Formula & Symmetry & Theory & Result & lab value \\
\hline
Rb2SrSn2Te4 & C2/m & r2SCAN+rVV10 & E$_{hull}$ 7 meV atom⁻¹; cohesive energy of the solid 3.32 eV atom⁻¹; mass per unit volume 4.91 g/cm3; energy of formation including the spin-orbit interaction -1.027 eV atom⁻¹ & - \\
scandium(III) fluoride (ScF$_3$) & P6/mmm, #191 & r2SCAN meta-GGA & E$_{hull}$ 9 meV atom⁻¹; cohesive energy of the solid 5.91 eV atom⁻¹; mass per unit volume 2.37 g/cm3 & ScF3 (Pm-3m): cohesive energy 5.86 eV per atom (heats of formation); ScF3 (rhombohedral): density 2.5 g/cm³ \\
TlGdSiSe₄ & P2₁ & r2SCAN+rVV10 & E$_{hull}$ 0.0 meV atom⁻¹; cohesive energy of the solid 4.33 eV atom⁻¹; mass per unit volume 6.12 g/cm3; energy of formation including the spin-orbit interaction -1.124 eV atom⁻¹ & - \\
Na$_2$Sr$_3$ThS$_6$ (sodium strontium thorium sulfide) & C2/m, #12 & r2SCAN+rVV10 & E$_{hull}$ 14 meV atom⁻¹; cohesive energy of the solid 4.93 eV atom⁻¹; mass per unit volume 3.98 g/cm3; energy of formation including the spin-orbit interaction -2.186 eV atom⁻¹ & - \\
As$_2$CsMoO$_8$ & P$\bar{1}$, #2 & r2SCAN+U & E$_{hull}$ 39 meV atom⁻¹; mass per unit volume 4.04 g/cm3 & - \\
ILuO$_4$ & Pca2$_1$, #29 & r2SCAN+rVV10 & E$_{hull}$ 0.0 meV atom⁻¹; cohesive energy of the solid 4.82 eV atom⁻¹; mass per unit volume 7.57 g/cm3; energy of formation including the spin-orbit interaction -1.899 eV atom⁻¹ & - \\
KCaBeCl$_5$ (potassium calcium beryllium chloride) & C2/c, #15 & r2SCAN+rVV10 & E$_{hull}$ 34 meV atom⁻¹; cohesive energy of the solid 3.96 eV atom⁻¹; mass per unit volume 2.09 g/cm3 & - \\
MgThUO$_6$ (magnesium thorium uranium oxide) & P$\bar{3}$1c, #163 & r2SCAN meta-GGA & E$_{hull}$ 77 meV atom⁻¹; cohesive energy of the solid 6.81 eV atom⁻¹; mass per unit volume 7.68 g/cm3; energy of formation including the spin-orbit interaction -3.493 eV atom⁻¹ & - \\